* MgHg2Be2Se5 (space group I-4m2, No. 119): r2SCAN meta-GGA cell volume V (20 atoms) 469.7 Å³, volume per atom 23.48 Å³
* Y3Te2 (space group Pnma): r²SCAN+rVV10 cell volume V (Z = 4) 566.4 Å³
* AgNi4O5 (space group R-3m, No. 166): r2SCAN meta-GGA cell volume V (hexagonal axes) 300.0 Å³, number of formula units Z 3
* GeSb2Te4 (space group I-4m2, No. 119): DFT (PBEsol) cell volume V 429.9 Å³, number of formula units Z 2, volume per atom 30.71 Å³